Computed values

Sc4ZrTaCo6 [I4/mmm] was studied in DFT-LDA (remark: another spin order may be lower), where its net magnetic moment equals 1.20 μB/formula unit.
Within vdW-DF-cx, NbCrCSi [R3m] is found to have a net magnetic moment of 0.44 μB/formula unit.
SnO [P21/c] was studied in r2SCAN meta-GGA, where its net magnetic moment equals 0.00 μB/formula unit.
Within r2SCAN meta-GGA, K₃CrO₈ [I4̄2m] (remark: the magnetic order is undecided) is found to have a net magnetic moment of 1.00 μB/formula unit.